Computed values

Crystal	Space group	Theory	Unit cell volume [Å³]	Number of formula units Z	Volume per atom [Å³]
SrC3	C2/m	r²SCAN+rVV10	489.3	8	15.29